First-principles data

[PBEsol] WAgPtNi (I-4m2): lowest optical phonon at the zone centre (negative if imaginary) = 107.1 cm⁻¹, resistivity from phonons at 300 K (in the basal plane) = 28.55 μΩ cm, resistivity from phonons at 300 K (along c) = 92.25 μΩ cm, electron-phonon coupling constant λ = 0.433, electrons' mean free path at 300 K = 3.462 nm
[r2SCAN] M'-TaYO4 (P2/c), -2% biaxial strain in the (100) plane: lowest optical phonon at the zone centre (negative if imaginary) = 125.7 cm⁻¹, mean electronic relative permittivity = 4.352, long-wavelength refractive index (mean over directions) = 2.086